compound	symmetry	theory	result
CeNi5Si3	Cmcm, No. 63	r2SCAN	cell volume 494.3 Å³; number of atoms in the cell 36; volume per atom 13.73 Å³
olivine-type magnesium thioaluminate	-	r2SCAN	cell volume (28 atoms) 537.9 Å³
Sc4RhPt3	Im-3m, No. 229	r2SCAN	cell volume (Z = 2) 279.0 Å³
CoRuCu16	C2/m	PBEsol	cell volume 411.6 Å³; number of atoms in the cell 36
Ca2CdZn3Te6	P3m1, No. 156	PET-OMat-S (machine-learned potential)	cell volume 421.6 Å³; number of formula units Z 1
La2Te5O13	P-1	r2SCAN+rVV10	cell volume (40 atoms) 658.4 Å³
In2AlGaO6	R3, No. 146	MACE-MPA-0 (machine-learned potential)	cell volume (hexagonal axes) 329.8 Å³; number of atoms in the cell 30
Ni6GeP2	P-62m, No. 189	r2SCAN	cell volume (9 atoms) 101.5 Å³; volume per atom 11.28 Å³
Sc2ZrRh3	Cmmm, No. 65	r2SCAN	cell volume 204.0 Å³; number of formula units Z 2
InMnGaF6	P312, No. 149	LDA	cell volume (Z = 1) 137.8 Å³; volume per atom 15.32 Å³
Ba15PbZr12Ti4O48	R3m, No. 160	r2SCANh	cell volume (hexagonal axes, 240 atoms) 3427 Å³
CaLaC4	P4/mmm	r2SCAN	cell volume (Z = 1) 99.42 Å³
argentous oxide	Imma, No. 74	PBEsol	cell volume 190.1 Å³; number of formula units Z 4
HgCdSTe	R3m, No. 160	PBEsol	cell volume (hexagonal axes) 354.8 Å³; number of atoms in the cell 12; volume per atom 29.56 Å³
cubic caesium silver antimony bromide	-	HSE06	cell volume 1448 Å³; number of atoms in the cell 40
Ca2Pb4Te3Se3	Pmmm, No. 47	HSE06	cell volume 377.2 Å³; number of formula units Z 1; volume per atom 31.43 Å³